Calculated properties

* CsO8Re2Tl (space group No. 164): r2SCAN+rVV10 distance to the next valence band 0.82 eV